At the r2SCAN level, HfTiGa2 in I41md shows a magnitude of the Ti quadrupole coupling constant of 9.74 MHz and a highest ν_NQR(Ti) of 2.05 MHz. At the r2SCAN level, Ti2AuAl2 in P4/mbm shows a magnitude of the Al quadrupole coupling constant of 4.24 MHz and a highest ν_NQR(Al) of 1.25 MHz. According to r2SCAN, Ga2Sc5Sb2 in Cmce has a magnitude of the Sb quadrupole coupling constant of 23.3 MHz and a highest ν_NQR(Sb) of 6.22 MHz. According to r2SCAN, MnLiKSe2 in I-4m2 has a magnitude of the Li quadrupole coupling constant of 0.0062 MHz, a highest ν_NQR(Li) of 0.0031 MHz, a principal component of the electric field gradient at the manganese site of 1.49 ×10²¹ V/m², an EFG asymmetry parameter η at the Mn site of 0.00, a magnitude of the Mn quadrupole coupling constant of 11.9 MHz and a highest ν_NQR(Mn) of 3.57 MHz. According to r2SCAN+U, CuCaP4O12 in C2/c has a magnitude of the Cu quadrupole coupling constant of 147 MHz and a highest ν_NQR(Cu) of 74.5 MHz. According to r2SCAN+rVV10, RbHgInBr4 in C2/m has a magnitude of the In quadrupole coupling constant of 46.9 MHz and a highest ν_NQR(In) of 7.43 MHz. According to r2SCAN+rVV10, C15H14BrNO in P-1 has a magnitude of the N quadrupole coupling constant of 5.69 MHz, a highest ν_NQR(N) of 4.36 MHz, a principal component of the electric field gradient at the bromine site of 74.3 ×10²¹ V/m², an EFG asymmetry parameter η at the Br site of 0.08, a magnitude of the Br quadrupole coupling constant of 555 MHz and a highest ν_NQR(Br) of 278 MHz. At the r2SCAN+U level, AgFe3S2O14H6 in R-3m shows a magnitude of the H quadrupole coupling constant of 0.260 MHz, a highest ν_NQR(H) of 0.199 MHz, a principal component of the electric field gradient at the sulfur site of -1.73 ×10²¹ V/m², an EFG asymmetry parameter η at the S site of 0.01, a magnitude of the S quadrupole coupling constant of 2.91 MHz and a highest ν_NQR(S) of 1.45 MHz. At the r2SCAN+rVV10 level, GdS2H2Cl in P21/m shows a magnitude of the Cl quadrupole coupling constant of 8.71 MHz and a highest ν_NQR(Cl) of 4.58 MHz. According to r2SCAN, Co2SrGeAs in I4mm has a magnitude of the Co quadrupole coupling constant of 29.1 MHz, a highest ν_NQR(Co) of 6.12 MHz, a principal component of the electric field gradient at the germanium site of 11.2 ×10²¹ V/m², an EFG asymmetry parameter η at the Ge site of 0.13, a magnitude of the Ge quadrupole coupling constant of 53.0 MHz and a highest ν_NQR(Ge) of 8.83 MHz. At the r2SCAN level, Nb4TiBa3O15 in P4bm shows a magnitude of the Nb quadrupole coupling constant of 35.9 MHz and a highest ν_NQR(Nb) of 5.85 MHz. At the r2SCAN+U level, CuScF5 in C2/c shows a magnitude of the Sc quadrupole coupling constant of 11.6 MHz and a highest ν_NQR(Sc) of 2.48 MHz. According to r2SCAN, In2CoSc5 in Pbam has a magnitude of the In quadrupole coupling constant of 171 MHz and a highest ν_NQR(In) of 28.4 MHz. According to r2SCAN, Ga2CuSc in Pnma has a magnitude of the Cu quadrupole coupling constant of 3.91 MHz and a highest ν_NQR(Cu) of 2.23 MHz. At the r2SCAN level, ZnGeTeO6 in P312 shows a magnitude of the O quadrupole coupling constant of 7.48 MHz and a highest ν_NQR(O) of 2.12 MHz. According to r2SCAN+U, PbFeO4B in Pnma has a magnitude of the B quadrupole coupling constant of 2.51 MHz and a highest ν_NQR(B) of 1.26 MHz. At the r2SCAN level, GaNi2Ta2 in Cmmm shows a magnitude of the Ni quadrupole coupling constant of 16.7 MHz, a highest ν_NQR(Ni) of 9.03 MHz, a principal component of the electric field gradient at the gallium site of 6.36 ×10²¹ V/m², an EFG asymmetry parameter η at the Ga site of 0.56, a magnitude of the Ga quadrupole coupling constant of 26.3 MHz and a highest ν_NQR(Ga) of 13.8 MHz. At the r2SCAN+rVV10 level, ThRb2Br4Cl2 in C2/m shows a magnitude of the Th quadrupole coupling constant of 1104 MHz, a highest ν_NQR(Th) of 323 MHz, a principal component of the electric field gradient at the bromine site of -2.65 ×10²¹ V/m², an EFG asymmetry parameter η at the Br site of 0.92, a magnitude of the Br quadrupole coupling constant of 19.8 MHz and a highest ν_NQR(Br) of 11.2 MHz. At the r2SCAN level, CoRh3Zn2 in P4/mmm shows a magnitude of the Zn quadrupole coupling constant of 0.725 MHz and a highest ν_NQR(Zn) of 0.217 MHz. According to r2SCAN, AlAu8Cu2 in C2/m has a magnitude of the Al quadrupole coupling constant of 4.62 MHz and a highest ν_NQR(Al) of 1.26 MHz. At the r2SCAN+rVV10 level, AuHgNaS2 in Pccm shows a magnitude of the S quadrupole coupling constant of 5.55 MHz and a highest ν_NQR(S) of 3.04 MHz. According to r2SCAN, Al3PtSr2 in P63/mmc has a magnitude of the Al quadrupole coupling constant of 5.91 MHz and a highest ν_NQR(Al) of 1.77 MHz. At the r2SCAN level, Al3IrNi2Sc3 in P-62m shows a magnitude of the Ni quadrupole coupling constant of 10.9 MHz, a highest ν_NQR(Ni) of 5.47 MHz, a principal component of the electric field gradient at the aluminum site of 1.30 ×10²¹ V/m², an EFG asymmetry parameter η at the Al site of 0.00, a magnitude of the Al quadrupole coupling constant of 4.61 MHz and a highest ν_NQR(Al) of 1.38 MHz. According to r2SCAN, VInMg2O6 in R3 has a magnitude of the V quadrupole coupling constant of 2.95 MHz and a highest ν_NQR(V) of 0.631 MHz.